Calculated properties

At the MN15-L level, HfPtS3Te (P3m1) (+4.5% uniaxial strain along [0001], other dimensions held) shows a median of the optical transition energies of 3.279 eV.

According to DFT (PBEsol), perovskite O₃ScY (uniaxially strained by +1.5% along [100]) has a median of the optical transition energies of 8.097 eV, a total energy per atom referenced to zero strain of 2.087 meV atom⁻¹ and a longitudinal stress in uniaxial tension (+) or compression (−) of 3.877 GPa.